Calculated properties

At the r2SCAN+rVV10 level, As₂K₄Zn in R3̄m (at 300 kelvin) shows an a-axis phonon thermal conductivity κ_ph of 1.4 W/(m·K), a lattice thermal conductivity along the b axis of 1.4 W/(m·K) and a lattice thermal conductivity along the c axis of 1.1 W/(m·K).

According to perturbation theory (r2SCAN), CaLu2O4 in Pnma has a clamped-ion permittivity ε_∞ used for AMSET transport calculations of 4.0.

At the DFT-r2SCAN level, Cu2ZrIn in Fm-3m (remark: metallic, and in good metals electrons carry most of the heat) shows an electronic thermal conductivity from the Wiedemann–Franz law at 300 K of 48 W/(m·K), a B/G ratio of 2.32, a speed of longitudinal sound waves of 4.92 km s⁻¹, a transverse speed of sound of 2.57 km s⁻¹, a mean sound speed of 2.88 km s⁻¹, a Debye temperature T_D of 338 K and a κ_ph,min of 0.87 W/(m·K).

At the MACE-MPA-0 (machine-learned potential) level, In5GaP3As3 in Cm shows a bulk modulus B of 62 GPa.

At the r2SCAN0 level, Y8MnAl7O24 in P-1 shows an E_form of -3.62 eV per atom.

At the DFT-r2SCAN level, EuH₉Re in Cmcm shows a Eu-site V_zz of -5.12 ×10²¹ V/m², an asymmetry parameter η of the Eu EFG tensor of 0.66, a magnitude of the Eu quadrupole coupling constant of 112 MHz, a highest NQR transition frequency for Eu of 31.3 MHz, a Re-site V_zz of -2.14 ×10²¹ V/m² and an asymmetry parameter η of the Re EFG tensor of 0.37.

According to DFT-PBEsol, CoFeGaRh (110) in F4̄3m (thickness t = 8.2 Å) has a net spin moment of 1.14 μB/atom.

According to r2SCAN with HSE06 band edges, F on O's site in Ca6HfO8 in Fm-3m (site 24e at 0.22 0 0, in the growth that favours it most) (remark: further charges may be stable) has an E_f(q = +1, E_F = E_VBM) of -3.80 eV.

At the DFT-r2SCAN level, Bi₂O₃ in Fd3̄m shows a static dielectric constant κ of 14.0. In experiments on Bi2O3 (P21/c), the static permittivity is 18.2 (298 K, at 2 MHz).

At the DFT-r2SCAN level, Au₂CaMgZn₂ in P3̄m1 shows a worst-axis ρ_0λ of 15.2 ×10⁻¹⁶ Ω m².

According to r2SCAN with spin–orbit coupling, conduction electrons in 3R-CuLaO₂ has a Seebeck coefficient α for a doping density of 1e+18/cm³ at 900 K of -720 μV/K, a Seebeck coefficient α for a doping density of 1e+19/cm³ at 900 K of -522 μV/K, a Seebeck coefficient α for a doping density of 1e+20/cm³ at 900 K of -326 μV/K and a Seebeck coefficient α for a doping density of 1e+21/cm³ at 900 K of -146 μV/K.

According to DFT-HSE06, AsNdPRu₂ in I4mm has a net spin moment of 0.71 μB/atom.

According to HSE06 with spin–orbit coupling, conduction electrons in CaNb₂O₆ in Pbcn (remark: The electrons are so heavy that they may hop rather than move in bands, which the calculation assumes) has a Seebeck coefficient α for a doping density of 1e+18/cm³ at 300 K of -795 μV/K, a Seebeck coefficient α for a doping density of 1e+19/cm³ at 300 K of -597 μV/K, a Seebeck coefficient α for a doping density of 1e+20/cm³ at 300 K of -398 μV/K and a Seebeck coefficient α for a doping density of 1e+21/cm³ at 300 K of -201 μV/K.

At the DFT-r2SCAN level, Ba₂Cu₃DyO₇ (010) in Pmmm (top layer Cu₃O₄, then Ba₂DyO₃ and, on the other side, top layer Ba₂DyO₃, then Cu₃O₄) shows a mean specific surface energy of 1.14 J/m² and an average isotropic surface stress (positive = tensile) of 2.5 N/m.

According to r2SCAN+rVV10, a self-trapped hole in Ba3Sb2S7 in C2/c has a polaron self-trapping energy of 0.24 eV, an energy level above the valence band maximum of 0.64 eV and an energy cost of the lattice distortion of 0.40 eV.

At the DFT-r2SCAN level, Fe₂S₃Se in Pm (remark: signs depend on the cell's orientation) shows a r51 of -0.24 pm/V, a r53 of -0.19 pm/V, a r42 of -0.13 pm/V and a r33 of -0.09 pm/V.

According to optB86b-vdW, As_Se (site 2 of 4) in a sheet of Mo₂Se₄Te₂W (on 1 of 12 sublattice sites) (remark: doubtful) has a work function Φ of 5.63 eV.

At the r2SCAN+rVV10 level, AsGeLa₄Se₂ in P2/m shows a mean atomic volume of 29.3 Å³ per atom.

According to DFT-r2SCAN, Na2SnO3 in C2/c (at 600 K) has a phonon thermal conductivity in the a direction inside one 100 nm grain of 2.7 W/(m·K), an intragrain lattice thermal conductivity along b for a grain size of 100 nm of 2.8 W/(m·K) and a c-axis lattice thermal conductivity of a single 100 nm grain of 1.8 W/(m·K).

According to DFT-HSE06, AgF₃Na in P2₁/c has a largest magnitude of the magnetisation integrated over one Ag-centred atomic sphere of 0.59 Bohr magnetons and a largest magnitude of the magnetisation integrated over one F-centred atomic sphere of 0.11 Bohr magnetons.

According to r2SCAN+U, AgMo₃O₁₄P₂ in P2₁/m has a net spin moment of 0.05 μB/atom.

According to DFT-HSE06, AgCo₂Cu (100) in I4/mmm (thickness t = 5.3 Å) has a calculated energy gap of 0.00 eV.

According to DFT-r2SCAN, O₃SnTa in C2 has a vibrational contribution to the free energy at 50 K of 61 meV atom⁻¹, a vibrational contribution to the free energy at 100 K of 58 meV atom⁻¹, a vibrational contribution to the free energy at 200 K of 44 meV atom⁻¹, a vibrational contribution to the free energy at 298 K of 23 meV atom⁻¹, a vibrational contribution to the free energy at 600 K of -79 meV atom⁻¹ and a vibrational contribution to the free energy at 1000 K of -270 meV atom⁻¹.

At the PET-OMAD-S+D3(BJ) (machine-learned potential) level, Cl₂H₃Rb₅ (010) in C2/m (thickness t = 4.3 Å) (remark: doubtful: the cells may differ in a second way, such as a distortion that only some of them made, so their differences needn't come from the stated change) shows a γ_surf of 0.29 J/m².

According to r2SCAN+rVV10 with HSE06 band edges, Zr_La in CuLa₃Se₇Si in P6₃ has a no. of unpaired e⁻ (charge +1) of 0.00 and a no. of unpaired e⁻ (charge 0) of 1.

At the DFT-r2SCAN level, Nd2Ti3O8Cl2 in Pbcn (remark: 4f levels left out) shows an energy above hull (E_hull) of 0.0 meV atom⁻¹ and a theoretical density of 4.85 g/cm^3.

At the DFT-r2SCAN level, Nb2Co4Zn3 in C2/m shows a rigidity modulus of 75.3 GPa, a Young's modulus of elasticity of 196 GPa, a Poisson's ratio of 0.30, a theoretical density of 8.64 g/cm^3, a bulk modulus (K) of 164 GPa and a universal elastic anisotropy index of 1.9.

According to r2SCAN+rVV10, AsRuTi in P6̄2m has a rigidity modulus of 89 GPa and a Young's modulus of elasticity of 234 GPa.

At the GLLB-SC level, a free-standing 2D crystal of MoO₆W (biaxially strained in plane by +0.8%) shows an electron effective mass of 0.71 m_0.

According to HSE06 with spin–orbit coupling, conduction electrons in O₃ScY in Ibca has a highest power factor normalised by the relaxation time at 300 K of 3.2 ×10¹⁰ W/(m K² s), a highest power factor normalised by the relaxation time at 600 K of 8.7 ×10¹⁰ W/(m K² s) and a highest power factor normalised by the relaxation time at 900 K of 14 ×10¹⁰ W/(m K² s).

At the DFT-r2SCAN level, AgF₆ScZn in P3̄1c shows an energy above hull (E_hull) of 49 meV atom⁻¹, a cohesive energy of 4.49 eV per atom and a theoretical density of 4.30 g/cm^3.

At the DFT-HSE06 level, ClITl₂ in R3m shows a calculated energy gap of 2.71 eV.